hexagonal AtLiO$_{3}$ [P6$_{3}$, no. 173] by DFT (r2SCAN) -> hole mass (in the ab plane) 3.3 m_e, hole mass (along c) 5.1 m_e
monoclinic AsRbSe$_{2}$ [C2/c, no. 15] by r2SCAN+rVV10 -> energy above hull 0.0 meV/atom, cohesive energy 3.04 eV/atom, density 4.01 g/cm³
MoP2 [Cmc21] by HSE06 with spin–orbit coupling -> undoped carriers of each sign (300 K) 6.5e+20 per cm³, undoped carriers of each sign (600 K) 6.8e+20 per cm³, undoped carriers of each sign (900 K) 7.3e+20 per cm³
orthorhombic Ca$_{6}$IrZn [Amm2, no. 38] by DFT (r2SCAN) -> mean Bader basin volume (Ca) 22.5 Å³, mean Bader basin volume (Ir) 57.5 Å³, mean Bader basin volume (Zn) 61.1 Å³